Computed values

crystal  symmetry  case  theory  result
KNi3Sn5  P6/mmm, hexagonal  -  DFT-PBE  mass per unit volume 5.99 g/cc; decomposition energy ΔE_d (compound minus competing phases) 31 meV per atom; E_coh per atom 3.65 eV per atom; N(E_F) 0.63 per eV per atom
NaLi2Au2  P4/mbm, tetragonal  -  DFT-r2SCAN  V/N 17.2 Å³ per atom
K2ClBr  P4/mmm  at 4.5 GPa  PBE+D3  static relative permittivity 4.4
K2HfO3  P63/mcm  -  DFT-r2SCAN  mass per unit volume 5.25 g/cc; E_coh per atom 5.39 eV per atom